ScPaBr6 (C2/m, No. 12) was studied in r2SCAN+rVV10, where its electron mass within layers equals 0.75 m_e, its electron density of states mass equals 4.5 m_e, its effective density of conduction states at 300 K equals 2.4e+20 per cm³, its distance to the next conduction band of its spin equals 0.03 eV, its hole mass equals 2.0 m_e and its hole mass within layers equals 1.4 m_e.